First-principles data

| crystal | symmetry | case | method | remark | energy of formation [eV per atom] |
|---|---|---|---|---|---|
| Ba3Pb2PaO9 | P-3m1, trigonal | - | DFT (r2SCAN) | - | -2.56 |
| BaSrCoGe | Pm | 1 + 1 superlattice | hybrid DFT (HSE06) | doubtful: it includes the strain energy of another functional's geometry | 0.00 |
| Pd4AgSn | C2/m, monoclinic | - | DFT (r2SCAN) | - | -0.31 |
| AgSeSTaO7 | Ama2, orthorhombic | - | rev-vdW-DF2 | - | -1.56 |
| Ta3Mo | P4/nmm | - | DFT (r2SCAN) | - | -0.10 |
| MgGaAlSe2STe | P1, triclinic | - | DFT (r2SCAN) | - | -0.98 |
| Hf3CdB4 | P-6m2, hexagonal | - | DFT (r2SCAN) | - | -0.80 |
| ordered Sc2Se2.5S0.5 | Fdd2, orthorhombic | - | DFT (PBEsol) | - | -1.77 |
| CsIrTe2 | P-3m1, trigonal | - | hybrid DFT (HSE06) | - | -0.68 |
| YRuIrSi2 | I-4m2 | - | optB86b-vdW | doubtful: it includes the strain energy of another functional's geometry | -1.01 |
| SnTaNbO6 | Cm, monoclinic | - | MACE-MPA-0 (machine-learned potential) | - | -2.55 |
| CsLaSe4 | P4/nbm, tetragonal | - | r2SCAN+rVV10 | - | -1.44 |
| DyCd8 | I4/mmm, tetragonal | - | DFT (r2SCAN) | - | -0.14 |
| CsOH·2H2O | Pca21, orthorhombic | - | DFT (r2SCAN) | - | -1.23 |
| InTiSe2 | P-6m2, hexagonal | - | DFT (r2SCAN) | - | -0.94 |
| K2Fe2O(C2O4)2Cl2·4H2O | Fdd2 | - | r2SCAN+U+rVV10 | - | -1.36 |